Task: estimate the r²SCAN+rVV10 result for rhombohedral SmSI (R3̄m) (at 600 K).
Answer: lattice thermal conductivity within one 100 nm grain (a) 1.2 W/(m K), lattice thermal conductivity within one 100 nm grain (b) 1.2 W/(m K) and lattice thermal conductivity within one 100 nm grain (c) 0.26 W/(m K)

Q: What does MACE-MPA-0 (machine-learned potential) give for BaGe2 (P-3m1) (remark: without LO-TO splitting)?
A: The top optical phonon is 170 cm-1.

Q: What does r²SCAN+rVV10 with HSE06 band edges give for AlGa₃N₄(010) (Cm) [wurtzite (11-20)] covered by CdCl₂(0001) (R3̄m)?
A: The valence offset (film less substrate) is -2.32 eV and the conduction offset (film less substrate) is -1.19 eV.

Task: estimate the r²SCAN result for tetragonal Sn₂AlHf₅ (I4/mcm).
Answer: interband ε2 (3 eV) 13 and interband ε2 (5 eV) 9.9

Task: estimate the PET-OMat-S (machine-learned potential) result for tetragonal CdBaNaP (P4/nmm) (remark: doubtful: the cell is unstable against strain in DFT).
Answer: elastic constant C11 19.47 GPa, elastic constant C12 35.87 GPa, elastic constant C13 15.90 GPa, elastic constant C33 26.66 GPa and elastic constant C44 6.37 GPa

Task: estimate the GGA-PBEsol result for monoclinic NiTi₂As (P2₁/m).
Answer: density of states within about 0.2 eV of the Fermi level 0.836 states/eV per atom

Q: What does r²SCAN give for Li2MgRhO4 (P2/m)?
A: The permittivity at 633 nm (ε1) is 3.4 and the permittivity at 633 nm (ε2) is 2.6.

Q: What does DSH give for monoclinic MgCa₄SrO₆ (C2/m)?
A: The onset of strong absorption (10 per μm) is 7.515 eV, the reflectance at 589 nm is 7.219 %, the refractive index at 589 nm is 1.735, the extinction coefficient at 589 nm is 0.000, the refractive index at 193 nm is 1.964 and the extinction coefficient at 193 nm is 0.000.

Q: What does r²SCAN give for Sb substituting for Ge in In2SnGeTe4 (P2/m) (1 in 4)?
A: The lattice constant a is 7.626 Å, the lattice constant b is 4.410 Å, the lattice constant c is 7.630 Å, the mean distance from the doped site to its 6 nearest neighbours is 3.109 Å and the change in volume per atom is 1.300 %.

Q: What does r²SCAN give for NdTm3S6 (P21/m)?
A: The shear modulus is 39.4 GPa, the Young's modulus is 102 GPa, the Poisson ratio is 0.29, the density is 6.12 g/cm³, the hydrostatic bulk modulus is 80.3 GPa and the universal anisotropy index is 0.23.

Task: estimate the r²SCAN result for tetragonal GaRb₂F₅ (P4/mmm).
Answer: mean Bader basin volume (Rb) 25.3 Å³, mean Bader basin volume (Ga) 6.4 Å³ and mean Bader basin volume (F) 15.4 Å³

Task: estimate the r²SCAN result for cubic SnAgIr₂ (Fm3̄m).
Answer: volume 16 Å³/atom